crystal; symmetry; case; theory; result
tetragonal In4CuY5; P4/mmm, #123; -; DFT-r2SCAN; "elastic constant (C11) 86.7 GPa; elastic constant (C12) 49.2 GPa; elastic constant (C13) 55.1 GPa; elastic constant (C33) 87.5 GPa; elastic constant (C44) 48.0 GPa; elastic constant (C66) 43.4 GPa"
cubic AlMn3C(1 1 0) slab; Pm-3m, #221; outermost layer a half-occupied layer of Mn, subsurface MnAlC; DFT-r2SCAN; tensile surface stress averaged over directions 1.5 N/m
Fr2CaZn3F12; R-3m; -; DFT-r2SCAN; volume 16.4 Å³/atom
rhombohedral GaInO3; R-3, #148; -; DFT-r2SCAN; electron effective mass 0.22 m_e
monoclinic Cu2Si2As3P; C2, #5; -; DFT-r2SCAN; "shear modulus 22 GPa; Young's modulus 60 GPa"
rhombohedral AlGa3PdNi3; R3, #146; -; DFT-r2SCAN; mean interband ε2 from 800 to 2500 nm 38
monoclinic CdSrB2O5; C2/c, #15; -; DFT-HSE06; "electronic permittivity 3.00; refractive index 1.73; birefringence 0.037; reflectance below the gap 0.072; electronic polarisability 10.2 Å³ per formula unit"
triclinic IrLu7Gd8O24; P-1, #2; -; DFT-r2SCAN; bulk modulus 165 GPa